| crystal | space group | system | method | remark | result |
|---|---|---|---|---|---|
| monoclinic BaMgCoF6 | C2/c | - | r²SCAN+U | - | bulk over shear modulus 2.78; longitudinal sound speed 4.93 km/s; transverse sound speed 2.43 km/s; mean sound speed 2.73 km/s; Debye temperature 327 K; minimum lattice thermal conductivity 0.88 W/(m K) |
| Ca3Ni2Si7 | Cmmm | - | r2SCAN | - | states at the Fermi level per eV per atom of its element (Ca 3d) 0.33; states at the Fermi level per eV per atom of its element (Ni 3d) 0.41; states at the Fermi level per eV per atom of its element (Si 3p) 0.38 |
| (10-10) hexagonal MgRh6As4 surface | P-6m2 | terminated by Rh over 2 As | r2SCAN | - | work function 4.8 eV |
| β-Al0.25In0.25Ga1.5O3/β-Al0.75In0.5Ga0.75O3 on β-Al0.25In0.25Ga1.5O3(−201) | - | - | a dielectric-dependent hybrid + SOC | this method failed a lab check: barrier for holes | hole barrier from the first layer into the second -0.131 eV |
| BeZnGe2As4 | I-4 | +1% uniaxial strain along [110], other dimensions held | HSE06 | - | mean distance to the nearest neighbour 2.344 Å; shortest distance from As to its first shell of neighbours 2.280 Å; longest distance from As to its first shell of neighbours 2.461 Å |
| CaPdBi3 | Amm2 | - | r²SCAN+rVV10 | - | electrons per atom (filled shells, Pd 4d) 9.4; band centre from the Fermi level (filled shells, Pd 4d) -3.34 eV; electrons per atom (filled shells, Bi 6s) 1.9; band centre from the Fermi level (filled shells, Bi 6s) -10.92 eV; electrons per atom (filled shells, Bi 6p) 3.5; band centre from the Fermi level (filled shells, Bi 6p) -2.65 eV |
| orthorhombic ordered PbS0.4Se0.6 | Immm | - | PBEsol | - | elastic Debye temperature 214.4 K |
| orthorhombic LiAgMnCl4 | Imma | - | r²SCAN+U | - | energy above hull 10 meV/atom; density 3.30 g/cm³ |